Computed values

crystal & space group & system & functional & result \\
\hline
Sr$_{3}$Ta$_{2}$O$_{8}$ & C2/c, no. 15 & 600 K & DFT-r2SCAN & median free path (heat carriers) 24 nm; median speed (heat carriers) 2.6 km/s; median lifetime (heat carriers) 7.3 ps \\
CdPb$_{2}$Zn$_{2}$Se$_{5}$ & R3m, no. 160 & - & SevenNet-l3i5 (machine-learned potential) & volume 30.6 Å³ per atom \\
Gd4RuCd & F-43m & - & DFT-r2SCAN & electrons per atom (filled shells, Cd 4d) 9.9; band centre from the Fermi level (filled shells, Cd 4d) -8.81 eV \\
CuCoP$_{2}$O$_{7}$ & P1, no. 1 & - & r2SCAN+U and HSE06 & electronic permittivity 3.11; ionic permittivity 7.30; refractive index 1.76; birefringence 0.087; reflectance below the gap 0.076; electronic polarisability 11.9 Å³ per formula unit \\
NaCuPS$_{4}$ & I4/mcm, no. 140 & - & DFT-r2SCAN & volume 23.3 Å³ per atom \\
Mg4CdSnS6 & P2/m & - & TASK & hole mass (harmonic mean over directions) 0.674 m_e \\
Rb$_{3}$VSe$_{4}$ & I$\bar{4}$3m, no. 217 & - & r2SCAN+rVV10 & electron density of states mass 2.0 m_e; effective density of conduction states at 300 K 7.2e+19 per cm³; distance to the next conduction band 0.00 eV; hole mass 1.4 m_e; hole density of states mass 2.8 m_e; effective density of valence states at 300 K 1.2e+20 per cm³ \\
ordered CaTe$_{0.8}$Se$_{0.2}$ & I$\bar{4}$m2, no. 119 & - & HSEsol & theoretical least direct gap 3.15 eV; theoretical band gap with spin-orbit coupling 2.93 eV; density 3.60 g/cm³; energy above competing phases 288 meV/atom \\